Calculated properties

- Li₂SiTeO₆ in #20: r2SCAN+rVV10 unit cell volume 398.0 Å³, number of atoms in the cell 40